Formula; Symmetry; Functional; Remark; Total spin moment [μB per formula unit]
PbHfCl6; P42/m; r2SCAN+rVV10; -; 0.00
La3VO6; Cmc2_1; r2SCAN+U; the magnetic order is undecided; 2.0
Ba2CdSb2; Cmc21; PBE; -; 0.00
Ag7CuB24O40; P1; r2SCANh; -; 0.00
KMnBiCl6; P312; HSE06; another spin order may be lower; 5.00
Cs2Mg3SnP4; Cm; HSEsol; -; 0.00
Mo2Al2GeSi; P4mm; r2SCAN; the magnetic order is undecided; 0.88
Be2PbGeSb4; I-4; r2SCAN; -; 0.00
NaHfFeH6; F-43m; PBE; -; 0.00
ZrAu4; Pnma; r2SCAN; -; 0.00
Gd6TaO12; R-3; HSE06; another spin order may be lower; 41.00
olivine-type LiLuSiO4; -; HSE06; -; 0.00
Rb2HgNiCl6; R-3m; r2SCAN+rVV10; -; 0.00
HfZrSe3; C2/m; r2SCAN; -; 0.00
BeAl2SeS3; Imm2; PBE; -; 0.00
TlH2PO4; P2_1; r2SCAN+rVV10; -; 0.00